r2SCAN meta-GGA gives orthorhombic Sr6Pd2Pt (space group #58) a cell volume (Z = 2) of 698.0 Å³ and a volume per atom of 38.78 Å³.